Computed values

compound, symmetry, functional, result
Hf3Pd12Au, P4/mmm, r²SCAN, unscreened free-carrier plasma energy ħω_p 3.69 eV; lowest of the three principal unscreened plasma energies 2.55 eV; lowest plasmon frequency 9.39 eV; solar-weighted absorptance of an optically thick sample 45 %; T_vis of a 10 nm film 10 %; width of the hyperbolic region 0.00 eV
Sc2Zr2Rh3, R-3m, r²SCAN, unscreened free-carrier plasma energy ħω_p 3.95 eV; lowest of the three principal unscreened plasma energies 3.08 eV; lowest plasmon frequency 11.94 eV; solar-weighted absorptance of an optically thick sample 48 %; T_vis of a 10 nm film 30 %; width of the hyperbolic region 0.00 eV
Sc6RhIn5, Cmmm, r²SCAN, unscreened free-carrier plasma energy ħω_p 2.17 eV; lowest of the three principal unscreened plasma energies 1.94 eV; lowest plasmon frequency 12.71 eV; solar-weighted absorptance of an optically thick sample 45 %; T_vis of a 10 nm film 27 %; width of the hyperbolic region 0.00 eV
Sr3Ga2Si2, Immm, r²SCAN, unscreened free-carrier plasma energy ħω_p 2.48 eV; lowest of the three principal unscreened plasma energies 1.01 eV; lowest plasmon frequency 0.75 eV; onset of interband transitions 0.44 eV; transparency window width above the plasmon energy 0.00 eV; solar-weighted absorptance of an optically thick sample 59 %
Sr2Cu4GeSb3, P-4m2, r²SCAN, unscreened free-carrier plasma energy ħω_p 3.04 eV; lowest of the three principal unscreened plasma energies 2.71 eV; lowest plasmon frequency 13.75 eV; solar-weighted absorptance of an optically thick sample 48 %; T_vis of a 10 nm film 40 %; width of the hyperbolic region 0.27 eV
BaCu4F12, Im-3m, r²SCAN, unscreened free-carrier plasma energy ħω_p 2.11 eV; lowest plasmon frequency 2.77 eV; transparency window width above the plasmon energy 8.12 eV; solar-weighted absorptance of an optically thick sample 64 %; T_vis of a 10 nm film 69 %; mean imaginary part of the interband dielectric function from 800 to 2500 nm 1.2
ScGe3, Cmcm, r²SCAN, unscreened free-carrier plasma energy ħω_p 5.37 eV; lowest of the three principal unscreened plasma energies 3.47 eV; lowest plasmon frequency 16.92 eV; localised surface plasmon Q factor (−ε1/ε2) for 633 nm light 0.37; solar-weighted absorptance of an optically thick sample 34 %; T_vis of a 10 nm film 19 %
BaNiGe, C2/m, r²SCAN, unscreened free-carrier plasma energy ħω_p 2.63 eV; lowest of the three principal unscreened plasma energies 1.89 eV; lowest plasmon frequency 10.61 eV; solar-weighted absorptance of an optically thick sample 54 %; T_vis of a 10 nm film 45 %; width of the hyperbolic region 0.01 eV
Sr3Pt2Ge2, Immm, r²SCAN, unscreened free-carrier plasma energy ħω_p 2.80 eV; lowest of the three principal unscreened plasma energies 1.68 eV; lowest plasmon frequency 11.75 eV; localised surface plasmon Q factor (−ε1/ε2) for 633 nm light 0.01; solar-weighted absorptance of an optically thick sample 47 %
Hf2ZnSi, P21/m, r²SCAN, unscreened free-carrier plasma energy ħω_p 4.14 eV; lowest of the three principal unscreened plasma energies 2.70 eV; lowest plasmon frequency 17.55 eV; solar-weighted absorptance of an optically thick sample 49 %; T_vis of a 10 nm film 32 %; width of the hyperbolic region 0.00 eV
Ta12Sn3Sb, Pmmm, r²SCAN, unscreened free-carrier plasma energy ħω_p 3.34 eV; lowest plasmon frequency 19.61 eV; solar-weighted absorptance of an optically thick sample 44 %; T_vis of a 10 nm film 18 %; width of the hyperbolic region 0.00 eV; mean imaginary part of the interband dielectric function from 800 to 2500 nm 34
Sc4Cu2In5, P2/m, r²SCAN, unscreened free-carrier plasma energy ħω_p 3.91 eV; lowest of the three principal unscreened plasma energies 2.77 eV; lowest plasmon frequency 12.79 eV; localised surface plasmon Q factor (−ε1/ε2) for 633 nm light 0.17; solar-weighted absorptance of an optically thick sample 40 %; T_vis of a 10 nm film 28 %
Pd5SbSe, P4/mmm, r²SCAN, unscreened free-carrier plasma energy ħω_p 4.56 eV; lowest of the three principal unscreened plasma energies 4.16 eV; lowest plasmon frequency 14.84 eV; localised surface plasmon Q factor (−ε1/ε2) for 633 nm light 0.28; solar-weighted absorptance of an optically thick sample 41 %; T_vis of a 10 nm film 31 %
LaCuAsP, I4/mmm, r²SCAN, unscreened free-carrier plasma energy ħω_p 4.96 eV; lowest of the three principal unscreened plasma energies 0.88 eV; lowest plasmon frequency 15.14 eV; solar-weighted absorptance of an optically thick sample 48 %; T_vis of a 10 nm film 37 %; width of the hyperbolic region 0.93 eV
Ca4IrCu, C2/c, r²SCAN, unscreened free-carrier plasma energy ħω_p 2.68 eV; lowest of the three principal unscreened plasma energies 2.42 eV; lowest plasmon frequency 10.18 eV; localised surface plasmon Q factor (−ε1/ε2) for 633 nm light 0.57; solar-weighted absorptance of an optically thick sample 40 %; T_vis of a 10 nm film 43 %
Ca3ScZn4, P4/mmm, r²SCAN, unscreened free-carrier plasma energy ħω_p 4.60 eV; lowest of the three principal unscreened plasma energies 3.13 eV; lowest plasmon frequency 11.99 eV; localised surface plasmon Q factor (−ε1/ε2) for 633 nm light 0.35; solar-weighted absorptance of an optically thick sample 36 %; T_vis of a 10 nm film 39 %
YbNiC2, Amm2, r²SCAN, unscreened free-carrier plasma energy ħω_p 2.42 eV; lowest of the three principal unscreened plasma energies 1.04 eV; lowest plasmon frequency 17.06 eV; solar-weighted absorptance of an optically thick sample 60 %; T_vis of a 10 nm film 38 %; width of the hyperbolic region 0.49 eV
Mn2RuGe, F-43m, r²SCAN, unscreened free-carrier plasma energy ħω_p 2.67 eV; lowest plasmon frequency 18.99 eV; solar-weighted absorptance of an optically thick sample 46 %; T_vis of a 10 nm film 20 %; mean imaginary part of the interband dielectric function from 800 to 2500 nm 35
MgPd6Al8, R-3, r²SCAN, unscreened free-carrier plasma energy ħω_p 5.40 eV; lowest of the three principal unscreened plasma energies 4.79 eV; lowest plasmon frequency 16.47 eV; localised surface plasmon Q factor (−ε1/ε2) for 633 nm light 0.20; solar-weighted absorptance of an optically thick sample 40 %; T_vis of a 10 nm film 35 %
Sc2Pt3, Fdd2, r²SCAN, unscreened free-carrier plasma energy ħω_p 2.63 eV; lowest of the three principal unscreened plasma energies 2.51 eV; lowest plasmon frequency 11.83 eV; solar-weighted absorptance of an optically thick sample 43 %; T_vis of a 10 nm film 18 %; width of the hyperbolic region 0.00 eV
ThCr2Ge2, I4/mmm, r²SCAN, unscreened free-carrier plasma energy ħω_p 2.22 eV; lowest of the three principal unscreened plasma energies 2.10 eV; lowest plasmon frequency 16.11 eV; solar-weighted absorptance of an optically thick sample 52 %; T_vis of a 10 nm film 21 %; width of the hyperbolic region 0.00 eV
NiCu3Au2, Cmmm, r²SCAN, unscreened free-carrier plasma energy ħω_p 6.00 eV; lowest of the three principal unscreened plasma energies 5.61 eV; localised surface plasmon Q factor (−ε1/ε2) for 633 nm light 0.79; solar-weighted absorptance of an optically thick sample 30 %; T_vis of a 10 nm film 29 %; width of the hyperbolic region 0.00 eV
La2YCoBi, P4/mmm, r²SCAN+rVV10, unscreened free-carrier plasma energy ħω_p 3.77 eV; lowest of the three principal unscreened plasma energies 3.02 eV; lowest plasmon frequency 12.36 eV; solar-weighted absorptance of an optically thick sample 50 %; T_vis of a 10 nm film 29 %; width of the hyperbolic region 0.00 eV
Y2ScAu3, P4/mmm, r²SCAN, unscreened free-carrier plasma energy ħω_p 5.18 eV; lowest of the three principal unscreened plasma energies 4.47 eV; lowest plasmon frequency 12.17 eV; localised surface plasmon Q factor (−ε1/ε2) for 633 nm light 0.57; solar-weighted absorptance of an optically thick sample 39 %; T_vis of a 10 nm film 55 %
Hf3Ni7Si4, C2/m, r²SCAN, unscreened free-carrier plasma energy ħω_p 2.40 eV; lowest of the three principal unscreened plasma energies 2.17 eV; lowest plasmon frequency 19.16 eV; solar-weighted absorptance of an optically thick sample 45 %; T_vis of a 10 nm film 24 %; width of the hyperbolic region 0.00 eV
Nb3GeC, Cmcm, r²SCAN, unscreened free-carrier plasma energy ħω_p 3.51 eV; lowest of the three principal unscreened plasma energies 2.79 eV; lowest plasmon frequency 20.58 eV; solar-weighted absorptance of an optically thick sample 42 %; T_vis of a 10 nm film 21 %; width of the hyperbolic region 0.00 eV
Sc3Pd4Al2, P-3m1, r²SCAN, unscreened free-carrier plasma energy ħω_p 3.00 eV; lowest of the three principal unscreened plasma energies 2.47 eV; lowest plasmon frequency 12.88 eV; localised surface plasmon Q factor (−ε1/ε2) for 633 nm light 0.33; solar-weighted absorptance of an optically thick sample 42 %; T_vis of a 10 nm film 42 %
Rh6Ga5Ge, Cmmm, r²SCAN, unscreened free-carrier plasma energy ħω_p 5.31 eV; lowest of the three principal unscreened plasma energies 4.56 eV; lowest plasmon frequency 19.96 eV; solar-weighted absorptance of an optically thick sample 44 %; T_vis of a 10 nm film 27 %; width of the hyperbolic region 0.00 eV
Pt2CuGa3, R-3c, r²SCAN, unscreened free-carrier plasma energy ħω_p 6.12 eV; lowest of the three principal unscreened plasma energies 4.50 eV; lowest plasmon frequency 14.83 eV; localised surface plasmon Q factor (−ε1/ε2) for 633 nm light 0.88; solar-weighted absorptance of an optically thick sample 33 %; T_vis of a 10 nm film 35 %
SrMg3Cu, P21/m, r²SCAN, unscreened free-carrier plasma energy ħω_p 4.40 eV; lowest of the three principal unscreened plasma energies 4.00 eV; lowest plasmon frequency 9.51 eV; localised surface plasmon Q factor (−ε1/ε2) for 633 nm light 1.3; solar-weighted absorptance of an optically thick sample 24 %; T_vis of a 10 nm film 32 %
ZrRhGa, Pnma, r²SCAN, unscreened free-carrier plasma energy ħω_p 2.84 eV; lowest of the three principal unscreened plasma energies 2.72 eV; lowest plasmon frequency 16.88 eV; solar-weighted absorptance of an optically thick sample 45 %; T_vis of a 10 nm film 23 %; width of the hyperbolic region 0.00 eV
IrPdPt, C2/m, r²SCAN, unscreened free-carrier plasma energy ħω_p 5.60 eV; lowest of the three principal unscreened plasma energies 4.44 eV; localised surface plasmon Q factor (−ε1/ε2) for 633 nm light 0.98; solar-weighted absorptance of an optically thick sample 20 %; T_vis of a 10 nm film 12 %; width of the hyperbolic region 0.00 eV